Simulation summary

When Rb2NaCo(CN)6 (space group P21/c) is calculated with r²SCAN, the vibrational entropy (50 K) is 62 J/(mol K), the vibrational entropy (100 K) is 152 J/(mol K), the vibrational entropy (200 K) is 296 J/(mol K), the vibrational entropy (298 K) is 406 J/(mol K), the vibrational entropy (600 K) is 629 J/(mol K) and the vibrational entropy (1000 K) is 810 J/(mol K).
We ran r²SCAN on MnCo2Se4 (space group Fd-3m, #227) and found that its vibrational entropy (50 K) is 15.4 J/(mol K), its vibrational entropy (100 K) is 60.2 J/(mol K), its vibrational entropy (200 K) is 147.0 J/(mol K), its vibrational entropy (298 K) is 209.3 J/(mol K), its vibrational entropy (600 K) is 326.2 J/(mol K) and its vibrational entropy (1000 K) is 414.4 J/(mol K).
We ran r²SCAN on GaBa2SbO6 (space group Fm-3m, #225) and found that its vibrational entropy (50 K) is 13 J/(mol K), its vibrational entropy (100 K) is 55 J/(mol K), its vibrational entropy (200 K) is 147 J/(mol K), its vibrational entropy (298 K) is 223 J/(mol K), its vibrational entropy (600 K) is 379 J/(mol K) and its vibrational entropy (1000 K) is 502 J/(mol K).
When GaBr2 (space group Pnna) is calculated with r2SCAN+rVV10, the vibrational entropy (50 K) is 1.44 k_B per atom, the vibrational entropy (100 K) is 2.89 k_B per atom, the vibrational entropy (200 K) is 4.70 k_B per atom, the vibrational entropy (298 K) is 5.85 k_B per atom, the vibrational entropy (600 K) is 7.90 k_B per atom and the vibrational entropy (1000 K) is 9.43 k_B per atom.
We ran r²SCAN on MgScRhO4 (space group Imma) and found that its vibrational entropy (50 K) is 4.2 J/(mol K), its vibrational entropy (100 K) is 19.6 J/(mol K), its vibrational entropy (200 K) is 65.8 J/(mol K), its vibrational entropy (298 K) is 111.3 J/(mol K), its vibrational entropy (600 K) is 214.2 J/(mol K) and its vibrational entropy (1000 K) is 298.9 J/(mol K).
When Cu2Te2O5Br2 (space group P-4, #81) is calculated with r²SCAN, the vibrational entropy (50 K) is 46 J/(mol K), the vibrational entropy (100 K) is 117 J/(mol K), the vibrational entropy (200 K) is 230 J/(mol K), the vibrational entropy (298 K) is 315 J/(mol K), the vibrational entropy (600 K) is 487 J/(mol K) and the vibrational entropy (1000 K) is 623 J/(mol K).
When Zn2MgK2Se4 (space group C2/m, #12) is calculated with r2SCAN+rVV10, the vibrational entropy (50 K) is 48.6 J/(mol K), the vibrational entropy (100 K) is 135.9 J/(mol K), the vibrational entropy (200 K) is 265.5 J/(mol K), the vibrational entropy (298 K) is 350.1 J/(mol K), the vibrational entropy (600 K) is 503.1 J/(mol K) and the vibrational entropy (1000 K) is 617.4 J/(mol K).
When stannite Cu2ZnSiTe4 (space group I-42m) is calculated with r2SCAN+rVV10, the vibrational entropy (50 K) is 47.2 J/(mol K), the vibrational entropy (100 K) is 122.4 J/(mol K), the vibrational entropy (200 K) is 233.6 J/(mol K), the vibrational entropy (298 K) is 306.4 J/(mol K), the vibrational entropy (600 K) is 442.4 J/(mol K) and the vibrational entropy (1000 K) is 543.2 J/(mol K).
We ran r²SCAN on CdCu2SiTeS3 (space group Cm, #8) and found that its vibrational entropy (50 K) is 38.4 J/(mol K), its vibrational entropy (100 K) is 99.2 J/(mol K), its vibrational entropy (200 K) is 196.0 J/(mol K), its vibrational entropy (298 K) is 265.6 J/(mol K), its vibrational entropy (600 K) is 397.6 J/(mol K) and its vibrational entropy (1000 K) is 497.6 J/(mol K).
When La2CuTiS5 (space group Cmc21) is calculated with r²SCAN, the vibrational entropy (50 K) is 25.2 J/(mol K), the vibrational entropy (100 K) is 84.6 J/(mol K), the vibrational entropy (200 K) is 195.3 J/(mol K), the vibrational entropy (298 K) is 274.5 J/(mol K), the vibrational entropy (600 K) is 424.8 J/(mol K) and the vibrational entropy (1000 K) is 538.2 J/(mol K).
When Sn2ZnCdCu4S8 (space group P-42m, #111) is calculated with r²SCAN, the vibrational entropy (50 K) is 70 J/(mol K), the vibrational entropy (100 K) is 189 J/(mol K), the vibrational entropy (200 K) is 386 J/(mol K), the vibrational entropy (298 K) is 525 J/(mol K), the vibrational entropy (600 K) is 790 J/(mol K) and the vibrational entropy (1000 K) is 992 J/(mol K).
We ran r²SCAN on Rb2PdF6 (space group Fm-3m) and found that its vibrational entropy (50 K) is 45.9 J/(mol K), its vibrational entropy (100 K) is 111.6 J/(mol K), its vibrational entropy (200 K) is 211.5 J/(mol K), its vibrational entropy (298 K) is 283.5 J/(mol K), its vibrational entropy (600 K) is 427.5 J/(mol K) and its vibrational entropy (1000 K) is 538.2 J/(mol K).